First-principles data

Calculations on Ag5SbS4 (Cmc21) with r2SCAN yield an electron occupation of the 4d subshell per silver atom of 9.8, an occupied Ag 4d band centre relative to the VBM of -3.62 eV, an electron occupation of the 5s subshell per antimony atom of 1.8, an occupied Sb 5s band centre relative to the VBM of -8.95 eV, an electron occupation of the 5p subshell per antimony atom of 2.5 and an electron occupation of the 3p subshell per sulfur atom of 4.8.

With r2SCAN+U+rVV10, we obtain for RbNaFe2Cl8 (C2/m, No. 12) an electron occupation of the 4p subshell per rubidium atom of 6.0, an occupied Rb 4p band centre relative to the VBM of -8.57 eV, an electron occupation of the 3d subshell per iron atom of 5.8, an occupied Fe 3d band centre relative to the VBM of -5.17 eV, an electron occupation of the 3p subshell per chlorine atom of 5.6 and an occupied Cl 3p band centre relative to the VBM of -1.31 eV.

With r2SCAN+rVV10, we obtain for Cs3MgBr6 (Cmc21) an electron occupation of the 5p subshell per cesium atom of 6.0, a centroid of the occupied Cs 5p PDOS (E_F = 0) of -7.79 eV, an electron occupation of the 4p subshell per bromine atom of 5.6 and a centroid of the occupied Br 4p PDOS (E_F = 0) of -2.11 eV.

With r2SCAN+rVV10, we obtain for Tl5PS4Cl2 (Amm2, No. 38) an electron occupation of the 6s subshell per thallium atom of 1.9, an occupied Tl 6s band centre relative to the VBM of -4.16 eV, an electron occupation of the 6p subshell per thallium atom of 0.9, an electron occupation of the 3p subshell per phosphorus atom of 2.8, an electron occupation of the 3p subshell per sulfur atom of 4.5 and an occupied S 3p band centre relative to the VBM of -2.42 eV.